crystal; theory; result
monolayer WS2 on 1T-TaS2; r²SCAN+rVV10; "energy per unit area to separate the interface into unrelaxed slabs 0.307 J/m^2; equilibrium interlayer distance deq 3.27 angstrom; contact work function 5.20 eV"
monolayer α-In2Se3 (octahedral In down) on Nb2CS2; r²SCAN+rVV10; "energy per unit area to separate the interface into unrelaxed slabs 0.264 J/m^2; equilibrium interlayer distance deq 3.30 angstrom; contact work function 5.90 eV; vacuum-level shift ΔE_vac upon sheet adsorption -1.49 eV"
Bi(01-12) contact to monolayer ZrS₃; r²SCAN+rVV10; "energy per unit area to separate the interface into unrelaxed slabs 0.338 J/m^2; contact work function 4.184 eV"
Pd(110) contact to monolayer MoTe₂; r²SCAN+rVV10; "energy per unit area to separate the interface into unrelaxed slabs 1.703 J/m^2; equilibrium interlayer distance deq 2.224 angstrom; contact work function 4.798 eV"